First-principles data

1. TiTaNi2Al3Si (Pmm2): MACE-MPA-0 (machine-learned potential) elastic Debye temperature 408.8 K